First-principles data

[r2SCAN] NaInSeTe (space group I212121): unit cell volume (Z = 4) = 542.5 Å³
[r2SCAN0] BeSiO3 (space group #57): unit cell volume = 206.2 Å³, number of formula units Z = 4
[r2SCAN] Nb3Ir5 (space group #38): unit cell volume = 245.8 Å³, number of atoms in the cell = 16
[PBE] Ba2CaHf3O9 (space group #38): unit cell volume = 435.9 Å³, number of atoms in the cell = 30, volume per atom = 14.53 Å³
[r2SCAN+rVV10] NaCrSe2 (space group #166): unit cell volume (hexagonal axes) = 244.8 Å³, number of formula units Z = 3, volume per atom = 20.40 Å³
[PET-OMAD-S (machine-learned potential)] Ti2GeSi3 (space group P4/mmm): unit cell volume = 172.5 Å³, number of formula units Z = 2
[MACE-MPA-0 (machine-learned potential)] Fe2PtNiN (space group #123): unit cell volume = 55.86 Å³, number of formula units Z = 1, volume per atom = 11.17 Å³
[r2SCAN] Hg2WTe2O8 (space group #2): unit cell volume (Z = 2) = 485.4 Å³, volume per atom = 18.67 Å³
[r2SCAN+U+rVV10] CrH2F2 (space group #12): unit cell volume = 119.4 Å³, number of atoms in the cell = 10
[MACE-MPA-0 (machine-learned potential)] NaVO2 (space group #12): unit cell volume = 89.76 Å³, number of atoms in the cell = 8, volume per atom = 11.22 Å³
[PBEsol] Lu2Nb2S3O5 (space group #1): unit cell volume (Z = 1) = 184.0 Å³
[PBEsol] RhPtAl2 (space group #123): unit cell volume (Z = 1) = 54.97 Å³, volume per atom = 13.74 Å³
[PBE] Sr4Ti3O10 (space group I4/mmm): unit cell volume (Z = 2) = 438.6 Å³
[r2SCAN+rVV10] Ca6Sb2PS (space group #14): unit cell volume (Z = 2) = 589.6 Å³
[r2SCAN+D3(BJ)] SeAt (space group #2): unit cell volume (Z = 2) = 167.7 Å³
[MACE-MPA-0 (machine-learned potential)] Ta2WAl (space group #123): unit cell volume = 66.64 Å³, number of formula units Z = 1, volume per atom = 16.66 Å³
[r2SCAN] MnCo2Pb3 (space group #65): unit cell volume (12 atoms) = 250.7 Å³
[PBEsol] BaI2 (space group #62): unit cell volume (12 atoms) = 484.0 Å³
[r2SCAN] La2Cu7AgSi4 (space group #8): unit cell volume (Z = 2) = 446.0 Å³
[r2SCAN] ordered Mg0.5Hg0.5O (space group #166): unit cell volume (hexagonal axes, 12 atoms) = 160.0 Å³
[SevenNet-l3i5 (machine-learned potential)] thortveitite (Sc2Si2O7) (space group C2/m): unit cell volume = 260.2 Å³, number of atoms in the cell = 22
[PBE+D3(BJ)] NaLi3Br4 (space group Pm-3m): unit cell volume = 171.7 Å³, number of atoms in the cell = 8, volume per atom = 21.46 Å³
[revPBE+D3] C14 HfMn2: unit cell volume = 164.5 Å³, number of formula units Z = 4
[PBE] KCuZrTe3 (space group #63): unit cell volume (Z = 4) = 728.9 Å³
[PBEsol] SrAg2Te2 (space group #15): unit cell volume (Z = 4) = 599.2 Å³
[r2SCAN] Ti3Ge (space group #82): unit cell volume (32 atoms) = 535.7 Å³
[MACE-MPA-0 (machine-learned potential)] Hf3Ta4N7 (space group #12): unit cell volume = 316.4 Å³, number of atoms in the cell = 28
[CHGNet 0.3.0 (machine-learned potential)] tetragonal AgInS2: unit cell volume = 404.1 Å³, number of formula units Z = 4, volume per atom = 25.26 Å³
[PBEsol] ZrSi2O6 (space group #21): unit cell volume (Z = 2) = 310.4 Å³, volume per atom = 17.25 Å³
[MACE-MPA-0 (machine-learned potential)] Nb6CN2 (space group P-3m1): unit cell volume = 124.0 Å³, number of atoms in the cell = 9
[PET-OMat-S (machine-learned potential)] Ag2ZnIn (space group #139): unit cell volume = 148.8 Å³, number of formula units Z = 2
[PBEsol] TiNb2Si6 (space group #21): unit cell volume (Z = 2) = 255.6 Å³, volume per atom = 14.20 Å³